Calculated properties

According to DFT-r2SCAN, tetragonal B1 La1 Ru2 Zn2 (space group P4/mmm, #123) has an elastic tensor component C11 of 298 GPa, an elastic tensor component C12 of 63.3 GPa, an elastic tensor component C13 of 75.8 GPa, an elastic tensor component C33 of 204 GPa, an elastic tensor component C44 of 56.6 GPa and an elastic tensor component C66 of 69.6 GPa.

At the DFT-r2SCAN level, Na6Zn(SO4)4·2H2O (space group P-1) shows an elastic tensor component C11 of 68.0 GPa, an elastic tensor component C12 of 20.7 GPa, an elastic tensor component C13 of 35.6 GPa, an elastic tensor component C22 of 71.7 GPa, an elastic tensor component C23 of 27.6 GPa and an elastic tensor component C33 of 93.4 GPa.